Simulation summary

r2SCAN with HSE06 band edges run on In2MoO6 (P42/mnm), molybdenum-on-indium antisite defect (Mo_{In}) (remark: further charges may be stable; Its formation energy is below zero at every Fermi level, so either the crystal takes up this defect in bulk, or a competing phase that would limit it isn't listed) finished: ZPL energy for hole capture by the +2 charge state = 1.83 eV, reorganisation energy λ for hole capture by a centre of charge +2 = 0.72 eV, mean phonon energy Eph for capture of a hole by the +2 charge state = 69 meV, Huang–Rhys factor (lower bound) for hole capture in the +2 charge state = 10.4, classical activation barrier to radiationless hole capture at a centre of charge +2 = 0.43 eV, free-to-bound emission peak (radiative hole capture, initial q = +2) = 1.11 eV
r²SCAN run on Au6InSb (P4/mmm) finished: cell volume per atom = 19 Å³/atom
LDA run on V8Mo (100) surface (I4/mmm), t_film = 4.5 Å (remark: doubtful: it includes the strain energy of another functional's geometry) finished: surface energy γ = 2.9 J/m²
r²SCAN run on LaIrPd2Al4 (R-3m) finished: unscreened Drude plasma energy = 4.16 eV, smallest eigenvalue of the unscreened plasma frequency tensor = 2.99 eV, lowest plasmon energy ħω_pl = 15.87 eV, quasi-static Q_LSPR (−ε1/ε2) at 633 nm = 0.14, αs (opaque sample) = 44 %, daylight transmittance of a 10 nm film = 31 %
r2SCAN+U+rVV10 run on Cs2LiMnCl6 (C2/m) finished: saturation magnetisation μ_0M_s = 0.18 T
r2SCAN+rVV10 run on Tl2SrTa2O7 (C2/m) finished: E(VB) − E(VB−1) = 0.14 eV
HSE06 run on ZnBeGe2N4 (Pc) finished: calculated direct band gap = 3.99 eV, bandgap calculated with spin–orbit coupling (SOC) = 3.99 eV
HSE06+SOC run on InP/In0.875Al0.125As0.6875P0.3125 interface (substrate: InP(110)) finished: barrier height for electrons going from InP to In0.875Al0.125As0.6875P0.3125 = -0.110 eV, barrier height for holes going from InP to In0.875Al0.125As0.6875P0.3125 = -0.362 eV, calculated Eg(InP) = 1.384 eV, calculated Eg(In0.875Al0.125As0.6875P0.3125) = 0.912 eV